Computed values

* Ta3Fe2Ru2 (I4/mmm), (110) surface, slab: large: DFT (r2SCAN) E_ad of H using r²SCAN -0.91 eV
* Al4 Co1 Mg1 (112) surface (Cmcm), slab: large: DFT (r2SCAN) E_ad of H using r²SCAN -0.72 eV
* Co8 Mn1 Y3 (0001) surface (R3m): DFT (r2SCAN) E_ad of H using r²SCAN -0.74 eV, E_ad of N using r²SCAN -1.87 eV, r2SCAN adsorption energy of H relative to that of N 1.14 eV
* WC-type zirconium monotelluride (21-31) surface: DFT (r2SCAN) E_ad of H using r²SCAN -0.95 eV
* Sc5 Te8 (20-1) surface (C2/m): DFT (r2SCAN) E_ad of H using r²SCAN 0.12 eV, NH2 adsorption energy using the regularized-restored SCAN (r²SCAN) functional -0.75 eV, r2SCAN adsorption energy of H relative to that of NH2 0.87 eV
* Co3 Fe2 Ga1 (10-14) surface (P-3m1): DFT (r2SCAN) E_ad of H using r²SCAN -0.716 eV, CO adsorption energy using the regularized-restored SCAN (r²SCAN) functional -2.01 eV, r2SCAN adsorption energy of H relative to that of CO 1.30 eV
* O22 Ti13 (01-3) surface (P-1), slab: large: DFT (r2SCAN) E_ad of H using r²SCAN -0.537 eV